{"formula": "Br1 P1 Th1", "sg": "No. 166", "xc": "r²SCAN+D4", "E_form [eV/atom]": -1.62}